{"compound": "CuAu(101) deposited on lithium niobate-structured LiTaO3(10−10)", "method": "r2SCAN+rVV10", "spacing [Å]": 1.84}
{"compound": "orthorhombic ordered WSi1.75Ge0.25", "space_group": "Imm2", "method": "DFT-HSE06", "density of states within about 0.4 eV of the Fermi level [states/eV per atom]": 0.071, "energy of mixing from WSi2 and WGe2 in the I4/mmm structure [meV/atom]": 9.871}